Within r²SCAN, Gd (space group Fm-3m) is found to have a largest sphere-integrated spin magnetic moment of 7.64 μ_B. Experimentally, Gd (P63/mmc) has an ordered moment of 6.44 μB (single crystal, for Gd, local 4f moment by spin density integration, below saturation at unstated measurement temperature, excludes conduction electron polarization, polarized neutron diffraction).

Li2TlPuO6 (space group R3) was studied in r²SCAN, where its largest sphere-integrated spin magnetic moment equals 1.19 μ_B.

Within r²SCAN, La8CoIn3 (space group P6_3mc) is found to have a largest sphere-integrated spin magnetic moment of 0.91 μ_B, an average spin splitting within 1 eV below the valence band maximum of 0.011 eV, a splitting between spin-up and spin-down bands averaged over the bottom 1 eV of empty states of 0.010 eV, a largest transport spin polarization of 0.0 % and an altermagnetic stabilisation energy, min E_other − min EAM of 3.8 meV per magnetic atom.

CrNb2Se2S4 (space group Pm) was studied in r2SCAN+rVV10, where its largest sphere-integrated spin magnetic moment equals 2.32 μ_B.

Rb3NaNp2Te6 (space group C2/m) was studied in r2SCAN+rVV10, where its largest sphere-integrated spin magnetic moment equals 3.29 μ_B.

Within r2SCAN+rVV10, CsFe2S3 (space group Cmcm) is found to have a largest sphere-integrated spin magnetic moment of 3.08 μ_B and an altermagnetic stabilisation energy, min E_other − min EAM of -1.2 meV per magnetic atom.

Zr2CoGe2 (space group C2/m) was studied in r²SCAN, where its largest sphere-integrated spin magnetic moment equals 1.08 μ_B.

GdFe3(BO3)4 (space group R32) was studied in r2SCAN+U, where its largest sphere-integrated spin magnetic moment equals 6.90 μ_B.